Computed values

r²SCAN gives Fe3 Nb1 [P6<sub>3</sub>/mmc, No. 194] a volume of 13 Å^3/atom.